DFT results

Tl4V2O7 [R-3m]; r2SCAN+rVV10; avg. intralayer hole eff. mass 0.44 mₑ